barium monosilicide [Cmcm, orthorhombic] by r2SCAN -> C44 9.5 GPa, C55 44.4 GPa, C66 18.9 GPa
ordered Sb₂Se₂.₂₅S₀.₇₅ [P-1, triclinic], neutral S monovacancy (V_S), S-rich by r2SCAN+rVV10 -> energy of formation 1.64 eV
NiTi [P31m], -1% uniaxial strain along [0001] by PBEsol -> magnetic moment per atom 0.00 μB/atom
pyrochlore-type indium disilicate, +1% biaxial strain in the (001) plane by MACE-MPA-0+D3(BJ) (machine-learned potential) -> E_strained − E_unstrained 2.761 meV atom⁻¹, average in-plane stress (tensile positive) 4.495 GPa
monoclinic silicon pyrophosphate, electrons in the conduction band by HSE06 + spin-orbit coupling -> 300 K Seebeck coefficient when doped to 1e+18 carriers per cubic centimeter -409 μV/K, 300 K Seebeck coefficient when doped to 1e+19 carriers per cubic centimeter -218 μV/K, 300 K Seebeck coefficient when doped to 1e+20 carriers per cubic centimeter -72 μV/K
YAgAuSi₂ [I-4m2, tetragonal] by r2SCAN -> bulk modulus B 118 GPa
CoSi(111) (P2₁3) on a Mg(0001) (P6₃/mmc) substrate by r2SCAN+rVV10 -> separation work 2.59 J m⁻², minimum distance across the interface d_min 2.53 Å, contact potential difference (CPD) 1.19 eV
PdTiO₃ [Cmmm, orthorhombic] by HSE06 -> calculated E_g^dir 1.14 eV, calculated band gap including spin-orbit coupling 0.80 eV, calculated density 6.00 g/cm3, E_hull (compound itself excluded from the hull) 160 meV atom⁻¹
Ba3FeS5 [Pnma], at 300 K by r2SCAN+rVV10 (remark: metallic, and in good metals electrons carry most of the heat; the lattice part leaves out scattering by electrons, so may be too high) -> lattice thermal conductivity along the a axis 0.56 W/mK, κ_L along b 0.75 W/mK, lattice thermal conductivity along the c axis 0.50 W/mK
Ca₄RhAu₂ [R-3m, rhombohedral] by r2SCAN -> C11 76.6 GPa, C12 32.7 GPa, C13 34.5 GPa, C33 69.4 GPa, C44 25.0 GPa, C14 5.7 GPa
ScPTe [Pnma, orthorhombic] by HSE06 -> calculated E_g^dir 0.10 eV, calculated band gap including spin-orbit coupling 0.08 eV, calculated lowest direct bandgap including spin-orbit interaction 0.08 eV
BaZn₂P₂ [I4/mmm, tetragonal], at 300 K by r2SCAN -> phonon frequency below which 50% of the heat is carried for a grain size of 100 nm 69 1/cm, phonon frequency below which 90% of the heat is carried for a grain size of 100 nm 205 1/cm
monoclinic zirconia [P2₁/c, monoclinic], complex of a Ti substitutional on Zr and a Si substitutional on Zr (Ti_Zr–Si_Zr) by HSE06 -> binding energy of the complex for Fermi energy at mid-gap (positive means attraction) 0.30 eV, binding energy of the complex for neutral pair from neutral constituents (positive means attraction) 0.30 eV
β-SrCN2 [R-3m] by r2SCAN+rVV10 -> enthalpy of formation -1.01 eV per atom [experimental value: SrCN2 (phase not stated): formation enthalpy -72.5 kcal/mol (298 K)]
film of Ca₅Si₃ on c-BN(110) by r2SCAN -> interface energy per unit area 2.19 J m⁻²
CaMg₂Al₂N₄ [Cm, monoclinic] by r2SCAN (remark: signs depend on the cell's orientation) -> EO coefficient r31 -0.65 pm/V, EO coefficient r21 0.47 pm/V, EO coefficient r62 -0.19 pm/V, EO coefficient r53 -0.14 pm/V
SiO₂(001) (I-42d) on top of LiBr(100) (Fm-3m) by r2SCAN+rVV10 with HSE06 band edges -> VBO (film − the substrate) -2.48 eV, CBO (film − the substrate) -0.78 eV
Y8C4O3 [C2/m] by r2SCAN -> average QTAIM charge of Y 1.77 e, average QTAIM charge of C -2.24 e, average QTAIM charge of O -1.54 e
MgHfN₂ [I4₁/amd, tetragonal], at 300 K by r2SCAN -> frequency at 50% cumulative lattice thermal conductivity 56 1/cm, frequency at 90% cumulative lattice thermal conductivity 274 1/cm
ZnNiScO₄ [C2/c, monoclinic] by r2SCAN+U and HSE06 -> wavenumber of the most intense infrared band 479 1/cm, absolute infrared intensity of the most intense band 811 km/mol, total infrared absorption intensity 4587 km/mol, largest ω_LO among the polar modes 673 1/cm
RbMnMo2O8 [C2/m] by HSE06 -> calculated E_g^dir 3.36 eV
Hf₃Ga₃C₅ [P6₃/mmc, hexagonal] by r2SCAN -> bulk modulus B 198 GPa
Ti₂MnIr₂AuGa₂ [Pmm2, orthorhombic] by r2SCAN -> Mn-site V_zz 0.93 ×10²¹ V/m², abs(C_Q) for Mn 7.43 MHz, highest nuclear quadrupole resonance frequency of manganese 2.22 MHz
ordered GeTe₀.₅Se₀.₅ [R3m, rhombohedral], temperature: 900, bands: hse06, carriers: electrons, doping: 19 by phonons at Γ and the response to a field (r2SCAN+rVV10) -> ε_s (AMSET input) 72.6, effective PO phonon energy ħω_PO 21 meV
AgMn₂S₄ [P2/m, monoclinic] by r2SCAN -> Ag-site V_zz -5.07 ×10²¹ V/m², (V_xx − V_yy)/V_zz at the Ag site 0.51
BiCuO₂ [P2₁/m, monoclinic] by HSE06 + spin-orbit coupling -> 900 K intrinsic carrier concentration 3.2e+15 per cm³
C₁₆H₈Cl₃Cu₂N₄S₄Se₄ [P-1, triclinic] by r2SCAN+rVV10 (remark: metallic, and in good metals electrons carry most of the heat) -> ratio of bulk to shear moduli (K/G) 2.54, longitudinal acoustic velocity 3.22 km s⁻¹, transverse sound velocity 1.63 km s⁻¹, Debye sound velocity v_D 1.83 km s⁻¹, θ_D 225 K, theoretical minimum κ_L 0.61 W/mK
Mn(SeO4)2 [C2/m] by r2SCAN+rVV10 (remark: without LO-TO splitting) -> ω_max(Γ) 1018 1/cm
MnCoIrSn [Pmmm] by RPA@PBEsol (remark: doubtful: it includes the strain energy of another functional's geometry) -> enthalpy of formation -0.16 eV per atom
Cs₂In₃I₂Br₃ [C2/m, monoclinic] by r2SCAN -> cell volume per atom 44.1 Å³ per atom
KMnF₄·H₂O [C2/c, monoclinic] by r2SCAN+U -> m_e*[010] 8.3 m_0
MgHfF6 [R-3] by PBEsol -> lowest optical phonon frequency at Γ (imaginary shown as negative) 25.11 1/cm, direction-averaged optical dielectric constant 2.009, static refractive index n(0) averaged over directions 1.417, birefringence Δn (n_e − n_o) 0.000